First-principles data

V4Ni5 in I4/mmm by r2SCAN meta-GGA -> volume of the unit cell 208.8 Å³, number of formula units Z 2
Mg2MnSe3 in Imm2 by PET-OMat-S+D3(BJ) (machine-learned potential) (remark: not the ground state) -> volume of the unit cell (Z = 2) 303.7 Å³, volume per atom 25.31 Å³